First-principles data

compound, space group, system, theory, absorber thickness for OD = 3 at λ = 193 nm [nm], film refractive index at 193 nm, 193 nm k value of the film
monoclinic V₅C₂, "C2/c, #15", gap: HSE06, "r2SCAN, with independent particles", 40, 1.88, 2.62